Simulation summary

Q: What does r2SCAN+SOC give for Zn2LaAs2 [P-3m1]?
A: The formation energy is -0.8 eV per atom.

Task: estimate the DFT-r2SCAN result for In8Ge7O24(CO4) [Cm].
Answer: density 5.69 g/cm³, energy above competing phases 47 meV/atom and cohesive energy 4.77 eV/atom

Task: estimate the DFT-r2SCAN result for SrNb8O14 [Pbam].
Answer: isochoric specific heat at 298 K 0.422 J/(g K)

Task: estimate the DFT-r2SCAN result for ErV6Sn6 [P6/mmm].
Answer: interband ε2 (3 eV) 14 and interband ε2 (5 eV) 14

Q: What does PBEsol+DMFT give for FeB [P-6m2]?
A: The largest lasting moment of a d shell in the paramagnet is 0.165 μB, the largest instantaneous moment of a d shell is 1.639 μB and the mass enhancement of the quasiparticles is 1.380.

Task: estimate the r2SCAN+rVV10 result for C10H11NO4 [P-1].
Answer: energy above hull 185 meV/atom, cohesive energy 4.94 eV/atom and density 1.52 g/cm³

Q: What does DFT-HSE06 give for the W_{i} defect in wurtzite GaN (remark: further charges may be stable)?
A: The zero phonon line (electron capture at charge +3) is 1.70 eV and the emission width at 300 K (electron capture at charge +3) is 0.60 eV.

Task: estimate the r2SCAN+rVV10 result for TlTeF5 [Pnma] (remark: without LO-TO splitting).
Answer: highest zone-center phonon 596 cm⁻¹